La5CS4 (I4/m) by r²SCAN → reflectance (450 nm) 18 %, reflectance (550 nm) 15 %, reflectance (633 nm) 19 %, reflectance (650 nm) 20 %
Y₂AlN₃ (C2/c, no. 15) by r²SCAN → net moment 0.00 μB/atom
TiO₂(100) [P4₂/mnm] with a MgTe(101̄0) [P6₃mc] overlayer by r²SCAN+rVV10 with HSE06 band edges → valence offset (film less substrate) 2.37 eV, conduction offset (film less substrate) 2.10 eV
Ba₂PtB₁₀ (Pbam, no. 55), temperature: 300, bands: hse06 by Boltzmann transport at a constant relaxation time (r²SCAN's bands fitted to HSE06's, with spin-orbit coupling) → Seebeck coefficient without doping at 300 K -37 μV/K